Calculated properties

formula	space group	functional	result
MgGa₂Te₃Se	No. 1	r2SCAN+rVV10 and r2SCAN	largest longitudinal e 0.14 C/m²; largest longitudinal d 2.9 pC/N; largest shear d 5.4 pC/N; size of hydrostatic d 0.3 pC/N; largest longitudinal g 32.8 mV m/N; largest thickness coupling k2 0.3 %
ordered Hf₀.₅Ti₀.₅O₂	No. 18	DFT (r2SCAN)	largest longitudinal e 0.13 C/m²; largest longitudinal d 1.0 pC/N; largest shear d 5.1 pC/N; size of hydrostatic d 0.0 pC/N; largest longitudinal g 2.0 mV m/N; largest thickness coupling k2 0.0 %
half-Heusler TiPtSn	-	DFT (r2SCAN)	largest longitudinal e 0.61 C/m²; largest longitudinal d 4.2 pC/N; largest shear d 7.2 pC/N; size of hydrostatic d 0.0 pC/N; largest longitudinal g 19.4 mV m/N; largest thickness coupling k2 0.7 %
Se₂O₂F₂	No. 5	r2SCAN+rVV10 and r2SCAN	largest longitudinal e 1.67 C/m²; largest longitudinal d 42.5 pC/N; largest shear d 58.6 pC/N; size of hydrostatic d 56.6 pC/N; largest longitudinal g 258 mV m/N; largest thickness coupling k2 41.1 %
Cd₂SnSiAs₄	No. 82	r2SCAN+rVV10 and r2SCAN	largest longitudinal e 0.09 C/m²; largest longitudinal d 1.1 pC/N; largest shear d 3.5 pC/N; size of hydrostatic d 0.0 pC/N; largest longitudinal g 8.2 mV m/N; largest thickness coupling k2 0.0 %
SnP2Se3S3	R3	r2SCAN+rVV10 and r2SCAN	largest longitudinal e 0.12 C/m²; largest longitudinal d 2.3 pC/N; largest shear d 10.2 pC/N; size of hydrostatic d 1.1 pC/N; largest longitudinal g 43.6 mV m/N; largest thickness coupling k2 0.3 %
Na3BiO3	I-43m	DFT (r2SCAN)	largest longitudinal e 0.02 C/m²; largest longitudinal d 0.3 pC/N; largest shear d 0.6 pC/N; size of hydrostatic d 0.0 pC/N; largest longitudinal g 5.4 mV m/N; largest thickness coupling k2 0.0 %
Cu₂CdSiTe₂Se₂	No. 42	r2SCAN+rVV10 and r2SCAN	largest longitudinal e 0.12 C/m²; largest longitudinal d 2.2 pC/N; largest shear d 4.4 pC/N; size of hydrostatic d 0.2 pC/N; largest longitudinal g 21.1 mV m/N; largest thickness coupling k2 0.1 %
Li₂TaNbO₆	No. 99	DFT (r2SCAN)	largest longitudinal e 3.01 C/m²; largest longitudinal d 22.8 pC/N; largest shear d 32.5 pC/N; size of hydrostatic d 14.4 pC/N; largest longitudinal g 136 mV m/N; largest thickness coupling k2 35.0 %
AgI	F-43m	r2SCAN+rVV10 and r2SCAN	largest longitudinal e 0.26 C/m²; largest longitudinal d 20.6 pC/N; largest shear d 35.7 pC/N; size of hydrostatic d 0.0 pC/N; largest longitudinal g 320 mV m/N; largest thickness coupling k2 2.9 %
Ho₃CuSnS₇	No. 173	DFT (r2SCAN)	largest longitudinal e 0.78 C/m²; largest longitudinal d 14.8 pC/N; largest shear d 16.4 pC/N; size of hydrostatic d 5.2 pC/N; largest longitudinal g 104 mV m/N; largest thickness coupling k2 5.3 %
Zn₂NF	No. 33	DFT (r2SCAN)	largest longitudinal e 0.47 C/m²; largest longitudinal d 5.7 pC/N; largest shear d 5.4 pC/N; size of hydrostatic d 9.1 pC/N; largest longitudinal g 97.8 mV m/N; largest thickness coupling k2 6.1 %
NaPO₃NH₃	No. 173	DFT (r2SCAN)	largest longitudinal e 0.49 C/m²; largest longitudinal d 8.8 pC/N; largest shear d 10.3 pC/N; size of hydrostatic d 9.4 pC/N; largest longitudinal g 204 mV m/N; largest thickness coupling k2 9.2 %
huntite-type GdFe₃(BO₃)₄	-	r2SCAN+U and HSE06	largest longitudinal e 0.94 C/m²; largest longitudinal d 9.7 pC/N; largest shear d 22.9 pC/N; size of hydrostatic d 0.0 pC/N; largest longitudinal g 67.4 mV m/N; largest thickness coupling k2 2.1 %
α-LiSiON	-	DFT (r2SCAN)	largest longitudinal e 1.15 C/m²; largest longitudinal d 4.3 pC/N; largest shear d 5.6 pC/N; size of hydrostatic d 1.4 pC/N; largest longitudinal g 53.8 mV m/N; largest thickness coupling k2 5.6 %
Na₃PS₄	No. 217	DFT (r2SCAN)	largest longitudinal e 1.16 C/m²; size of hydrostatic d 0.0 pC/N; largest longitudinal g 517 mV m/N; largest thickness coupling k2 32.3 %; largest shear thickness coupling k2 89.5 %
CaLaCrTaO₆	No. 7	r2SCAN+U and HSE06	largest longitudinal e 0.33 C/m²; largest longitudinal d 3.5 pC/N; largest shear d 6.2 pC/N; size of hydrostatic d 2.7 pC/N; largest longitudinal g 14.0 mV m/N; largest thickness coupling k2 0.3 %
Ba₃ZnTiWO₉	No. 186	DFT (r2SCAN)	largest longitudinal e 0.32 C/m²; largest longitudinal d 3.0 pC/N; largest shear d 7.0 pC/N; size of hydrostatic d 1.5 pC/N; largest longitudinal g 13.9 mV m/N; largest thickness coupling k2 0.3 %
Cu₃VTe₂Se₂	No. 35	DFT (r2SCAN)	largest longitudinal e 0.20 C/m²; largest longitudinal d 4.4 pC/N; largest shear d 8.2 pC/N; size of hydrostatic d 1.6 pC/N; largest longitudinal g 52.1 mV m/N; largest thickness coupling k2 0.8 %
chalcopyrite ZnSnN₂	No. 122	DFT (r2SCAN)	largest longitudinal e 0.57 C/m²; largest longitudinal d 2.8 pC/N; largest shear d 5.2 pC/N; size of hydrostatic d 0.0 pC/N; largest longitudinal g 22.8 mV m/N; largest thickness coupling k2 0.9 %
Cs₂Al₂As₂O₇	No. 44	DFT (r2SCAN)	largest longitudinal e 0.38 C/m²; largest longitudinal d 14.9 pC/N; largest shear d 21.8 pC/N; size of hydrostatic d 0.5 pC/N; largest longitudinal g 218 mV m/N; largest thickness coupling k2 3.4 %
AgInGeTe₄	No. 82	r2SCAN+rVV10 and r2SCAN	largest longitudinal e 0.16 C/m²; largest longitudinal d 4.3 pC/N; largest shear d 8.5 pC/N; size of hydrostatic d 0.0 pC/N; largest longitudinal g 35.1 mV m/N; largest thickness coupling k2 0.4 %
C12H6N2O4Pb	Pmn21	r2SCAN+rVV10 and r2SCAN	largest longitudinal e 0.13 C/m²; largest longitudinal d 5.6 pC/N; largest shear d 14.2 pC/N; size of hydrostatic d 8.6 pC/N; largest longitudinal g 94.1 mV m/N; largest thickness coupling k2 0.8 %
AgMg₂AlS₄	No. 121	DFT (r2SCAN)	largest longitudinal e 0.32 C/m²; largest longitudinal d 5.2 pC/N; largest shear d 9.8 pC/N; size of hydrostatic d 0.0 pC/N; largest longitudinal g 81.6 mV m/N; largest thickness coupling k2 1.5 %
Sr₃C₃Te	No. 187	DFT (r2SCAN)	largest longitudinal e 0.82 C/m²; largest longitudinal d 27.6 pC/N; largest shear d 55.3 pC/N; size of hydrostatic d 0.0 pC/N; largest longitudinal g 172 mV m/N; largest thickness coupling k2 6.6 %